| Compound | Symmetry | Method | Result |
|---|---|---|---|
| orthorhombic Cs3LuAs2 | Ibam, no. 72 | r²SCAN | cell volume V 1020 Å³; number of formula units Z 4; volume per atom 42.49 Å³ |
| tetragonal LiAgAl2S4 | I-4, no. 82 | LDA | unit-cell volume 312.6 Å³; number of atoms in the cell 16 |
| epsilon-iron monosilicide | P2_13, no. 198 | r²SCAN | cell volume V (Z = 4) 87.84 Å³ |
| Ag2SiO3 | Cmc21 | r²SCAN | volume of the conventional unit cell (24 atoms) 322.3 Å³ |